DFT results

At the vdW-DF-cx level, MnCu2Zn6 [#12] (remark: not the ground state) shows a net moment of 3.13 μB per formula unit. At the r2SCAN+rVV10 level, Na7Cu2Ag2TlAs4 [Cm] shows a net moment of 0.00 μB per formula unit. According to r²SCAN, orthorhombic MnFeP [Pnma] has a net moment of 4.0 μB per formula unit. At the r2SCAN+U level, V5Sb(PO4)6 [P1] shows a net moment of 2.00 μB per formula unit. At the GGA-PBEsol level, Co3Pt2Cu3 [#115] (remark: another spin order may be lower) shows a net moment of 5.99 μB per formula unit. According to r2SCAN+rVV10, MoO3·H2O [#14] has a net moment of 0.00 μB per formula unit. According to r²SCAN, AgGaCr4S8 [#216] has a net moment of 0.00 μB per formula unit. According to GGA-PBE, LaCeSb [I4/mmm] has a net moment of 0.00 μB per formula unit. According to r²SCAN, CoZn [#123] (remark: the magnetic order is undecided) has a net moment of 1.39 μB per formula unit. At the r2SCAN+D4 level, BiAsO3 [#2] shows a net moment of 0.00 μB per formula unit. According to r2SCAN+rVV10, Pt2TeSe4 [#6] has a net moment of 0.00 μB per formula unit. According to GGA-PBE, Ag7MnAs4 [#111] (remark: another spin order may be lower) has a net moment of 2.97 μB per formula unit. According to r2SCAN+rVV10, Cs2Rb7Br9 [#38] has a net moment of 0.00 μB per formula unit. According to r²SCAN, Zr2NiBe3 [#191] has a net moment of 0.00 μB per formula unit. At the GGA-PBEsol level, K2MnFCl4 [P4/mmm] (remark: another spin order may be lower) shows a net moment of 4.0 μB per formula unit. According to GGA-PBEsol, Ti2Nb2C3As [#194] has a net moment of 0.00 μB per formula unit. According to HSE, Tl2PbO4 [#227] has a net moment of 0.00 μB per formula unit. At the HSE level, PbMnF6 [#148] (remark: other calculations of this phase find no net moment) shows a net moment of 3.00 μB per formula unit. At the HSE12s level, MnFe8Co3Pd4 [#99] (remark: doubtful: it relaxed to a cell whose proportions differ from the given one's by over 8%; another spin order may be lower) shows a net moment of 38.72 μB per formula unit. At the r²SCAN level, Sc3AlC4 [Cm] shows a net moment of 0.00 μB per formula unit. According to r2SCAN+rVV10, Hg2CdSeS2 [I-4m2] has a net moment of 0.00 μB per formula unit. At the r²SCAN level, alpha-AgGaO2 [#166] shows a net moment of 0.00 μB per formula unit. According to r²SCAN, Sr5IrPbGe [#69] has a net moment of 0.00 μB per formula unit. At the GGA-PBEsol level, CrAl [#62] (remark: doubtful) shows a net moment of 0.00 μB per formula unit. At the PBEsol+U level, La2NiVO6 [#123] (remark: doubtful; another spin order may be lower) shows a net moment of 3.0 μB per formula unit. At the HSE level, K7As3 [#38] shows a net moment of 0.00 μB per formula unit. According to HSE, Ga3AlN4 [#121] has a net moment of 0.00 μB per formula unit. At the r²SCAN level, Nb5Rh3N [#193] shows a net moment of 0.00 μB per formula unit. At the AM05 level, TaFe4Cd [#216] (remark: another spin order may be lower) shows a net moment of 5.95 μB per formula unit. According to GGA-PBE, LuFe6Ge6 [#191] has a net moment of 0.00 μB per formula unit. According to r²SCAN, Ca2HfTiO6 [#146] has a net moment of 0.00 μB per formula unit. According to r2SCAN+U, ZnNiGaO4 [#15] has a net moment of 0.00 μB per formula unit.